Calculated properties

| formula | space group | case | theory | remark | heat of formation [eV/atom] | measured |
|---|---|---|---|---|---|---|
| monoclinic VPtGe | P2_1/m | - | rVV10 | doubtful: it includes the strain energy of another functional's geometry | -0.3 | - |
| trigonal Hf2TaNbS8 | P3m1 | - | vdW-DF2 | - | -1.4 | - |
| monoclinic SrCu2(SeO3)2Cl2 | P2_1 | - | r²SCAN | - | -1.3 | - |
| tetragonal Na2BaAu4 | I4/mmm | - | r²SCAN | - | -0.5 | - |
| Fe4Ni5Pt2 | C2/m | - | r²SCAN | - | -0.1 | - |
| triclinic C9H10N2O4 | P-1 | - | r²SCAN+rVV10 | - | -0.3 | - |
| rhombohedral In5NP4 | R3m | - | r²SCAN+D3(BJ)-ATM | - | -0.2 | - |
| monoclinic Ti4In5Al2 | P2/m | - | r²SCAN | - | -0.3 | - |
| tetragonal CaTaRh2 | P4/mmm | - | r²SCAN | - | -0.5 | - |
| botallackite (Cu2(OH)3Cl) | - | - | r²SCAN+rVV10 | - | -0.9 | Cu4Cl2(OH)6 (atacamite, Pnma): formation enthalpy -396.2 kcal/mol |
| triclinic InPO4·H2O | P-1 | - | r²SCAN | - | -1.9 | - |
| orthorhombic ScTaC | Pmmn | - | r²SCAN | - | -0.6 | - |
| tetragonal Sr2Ag4ZnGe3 | P-4m2 | - | PBEsol | - | -0.3 | - |
| orthorhombic Ag5Pd5Sn2 | Pmmm | (1,1) superlattice | r²SCAN | - | -0.2 | - |
| cubic Ba2AuP | Fm-3m | - | PET-OMat-S (machine-learned potential) | - | -0.9 | - |
| monoclinic C5H4N2Se2 | P2_1/m | - | LDA | doubtful: it includes the strain energy of another functional's geometry | 0.1 | - |
| cubic Sr3InO | Pm-3m | - | LDA | - | -1.5 | - |
| hexagonal SrAuSi | P-6m2 | - | r²SCAN | - | -0.7 | - |
| tetragonal Dy2Re3Si5 | P4/mnc | - | r²SCAN | - | -0.6 | - |
| Ti4Mo3Ir | Pmmm | - | MACE-MPA-0 (machine-learned potential) | - | -0.3 | - |
| monoclinic SrGe5(P2Se6)3 | Pc | - | r²SCAN+rVV10 | - | -0.3 | - |
| orthorhombic ordered Ba0.5Ca0.5Si | Pmc2_1 | - | r²SCAN | - | -0.5 | - |
| LaTi0.5Co0.5O3 | Pnma | random solid solution | r²SCAN+U | - | -3.2 | - |
| orthorhombic Cd2HgZnSe4 | Imm2 | - | PBEsol | - | -0.5 | - |